Formula; Space group; Functional; Density of states at the Fermi level [per eV per atom]
SrZrNi10; #47; r²SCAN; 0.76
TiTa2Si6; #21; r²SCAN; 0.21